First-principles data

## thortveitite-type Mn2As2O7
HSE06 results
calculated band-gap energy: 3.47 eV

## CaWF5 (C2/c), (11-1) facet, terminated by a half-occupied layer of W, with 2 F beneath
r2SCAN+U results
atom-projected moment m of the W atoms closest to the surface: 1.66 Bohr magnetons